Calculated properties

When CeAc2CrO6 (Fm-3m, No. 225) is calculated with r2SCAN+U, the electrons per atom (filled shells, Ce 5d) is 1.3, the band centre from the Fermi level (filled shells, Ce 5d) is -6.27 eV, the electrons per atom (filled shells, Cr 3d) is 4.1 and the band centre from the Fermi level (filled shells, Cr 3d) is -4.32 eV. When β′-TaRu(101) on a hexagonal TaB2(10-12) substrate is calculated with r2SCAN+rVV10, the work of separation is 4.30 J/m², the shortest distance across is 2.14 Å and the contact potential is -0.356 eV.